* monoclinic Ga8Se3S5 [Cm, #8]: rev-vdW-DF2 conventional cell volume 734.6 Å³, number of formula units Z 2
* rhombohedral PbSiAs2 [R3m, #160]: DFT-PBEsol unit-cell volume (hexagonal axes) 321.4 Å³, number of atoms in the cell 12, volume per atom 26.78 Å³
* hexagonal Ti5W3In2 [P63/mmc, #194]: DFT-r2SCAN unit cell volume 365.0 Å³, number of formula units Z 2
* tetragonal TiNb2Cr [P4/mmm, #123]: MS0 unit cell volume (Z = 1) 64.25 Å³